DFT results

When ZnSnAsP [Cc] is calculated with DFT (PBEsol), the unit cell volume (16 atoms) is 377.4 Å³. We ran r²SCAN+rVV10 on La₃C₂N₂ [C2/m] and found that its volume of the unit cell is 249.1 Å³ and its number of formula units Z is 2. When Cs₂SiSe₄ [C2/m] is calculated with r2SCAN meta-GGA, the conventional cell volume is 1023 Å³ and the number of formula units Z is 4. When MgCdSn₂Sb₄ [I4̄] is calculated with HSE06 hybrid DFT, the volume of the unit cell is 556.1 Å³ and the number of formula units Z is 2. When Ca₂AlSbO₆ [Fm3̄m] is calculated with DFT (PBEsol), the unit cell volume is 449.1 Å³, the number of atoms in the cell is 40 and the volume per atom is 11.23 Å³. When PtMn [P4/mmm] is calculated with DFT (PBEsol) (remark: doubtful: the run may have ended in a false, metastable or unconverged electronic or spin state), the unit-cell volume is 27.91 Å³ and the number of atoms in the cell is 2. We ran r2SCAN meta-GGA on CsSr₂Nb₃O₁₀ [P4/mmm] and found that its unit cell volume is 239.7 Å³ and its number of formula units Z is 1. We ran MACE-MPA-0 (machine-learned potential) on Ga₇SbAs₈ [Pm] and found that its cell volume is 392.9 Å³, its number of atoms in the cell is 16 and its volume per atom is 24.55 Å³. When Tb2Mg2Ru [I4/mmm] is calculated with r2SCAN meta-GGA, the unit cell volume (Z = 2) is 238.4 Å³. When LaOs2Ga2C [P4/mmm] is calculated with DFT (PBEsol), the unit-cell volume is 95.23 Å³ and the number of atoms in the cell is 6. When LiMg₂Ag₃ [P3̄m1] is calculated with MACE-MPA-0 (machine-learned potential), the cell volume is 107.3 Å³ and the number of atoms in the cell is 6. We ran r²SCAN+rVV10 on Sr₂GaGeSe₅ [Cmc2₁] and found that its cell volume V (36 atoms) is 919.1 Å³ and its volume per atom is 25.53 Å³. When ferberite (ferrous tungstate) is calculated with r²SCANh, the unit cell volume (Z = 2) is 133.0 Å³ and the volume per atom is 11.08 Å³. We ran optB86b-vdW on GaAlSeS₂ [P3̄m1] and found that its cell volume (10 atoms) is 212.3 Å³ and its volume per atom is 21.23 Å³. When AcBiF6 [Pm-3] is calculated with r2SCAN meta-GGA, the unit cell volume (8 atoms) is 101.7 Å³. We ran MACE-MPA-0 (machine-learned potential) on LiNbO3-type zinc metatitanate and found that its unit-cell volume (hexagonal axes, Z = 6) is 319.9 Å³. When Ir₇RhNi₂ [P3m1] is calculated with MACE-MPA-0 (machine-learned potential), the conventional cell volume is 138.0 Å³ and the number of atoms in the cell is 10. When cubic perovskite AlBiO3 [Pm-3m] is calculated with r2SCAN meta-GGA, the unit cell volume (5 atoms) is 53.04 Å³. When MgAu₂Sn [Fm3̄m] is calculated with MACE-MPA-0 (machine-learned potential), the volume of the conventional unit cell (16 atoms) is 320.4 Å³ and the volume per atom is 20.03 Å³. When Ge₃C [R3m] is calculated with r2SCAN meta-GGA, the unit cell volume (hexagonal axes, 12 atoms) is 206.6 Å³. We ran r2SCAN meta-GGA on Sn₄GeSe₅ [I4] and found that its unit cell volume (20 atoms) is 534.9 Å³. When Sc₂SbS₅ [C2/m] is calculated with r²SCAN+rVV10, the cell volume (32 atoms) is 726.1 Å³. When CaCd₂ZnSe₄ [R3m] is calculated with MS0, the cell volume (hexagonal axes) is 695.6 Å³, the number of atoms in the cell is 24 and the volume per atom is 28.98 Å³. When Ti₄CuGaN₂ [P6̄m2] is calculated with PET-OMat-S (machine-learned potential), the unit cell volume is 103.1 Å³ and the number of formula units Z is 1.